DFT results

1. ordered In₀.₇₅Ga₀.₂₅N (space group Cm): r2SCAN rms displacement along one axis (N, 0 K) 5.2 pm, rms displacement along one axis (N, 300 K) 7.3 pm, rms displacement along one axis (Ga, 0 K) 3.7 pm, rms displacement along one axis (Ga, 300 K) 6.7 pm, rms displacement along one axis (In, 0 K) 3.4 pm, rms displacement along one axis (In, 300 K) 7.0 pm
2. Cu₂HgSiS₄ (space group I4̄2m): r2SCAN rms displacement along one axis (Hg, 0 K) 4.3 pm, rms displacement along one axis (Hg, 300 K) 14.0 pm
3. hexagonal gallium monotelluride: r2SCAN rms displacement along one axis (Ga, 0 K) 4.7 pm, rms displacement along one axis (Ga, 300 K) 12.5 pm, rms displacement along one axis (Te, 0 K) 4.1 pm, rms displacement along one axis (Te, 300 K) 12.0 pm
4. skutterudite iridium triantimonide: r2SCAN rms displacement along one axis (Sb, 0 K) 3.3 pm, rms displacement along one axis (Sb, 300 K) 6.8 pm, rms displacement along one axis (Ir, 0 K) 2.7 pm, rms displacement along one axis (Ir, 300 K) 5.7 pm